First-principles data

- Mn3PS8 (R-3m), at 300 K: r²SCAN+rVV10 median vg (heat carriers, lowest-κ direction) 1.7 km s⁻¹, median relaxation time of heat-carrying phonons along the lowest-κ direction 56 ps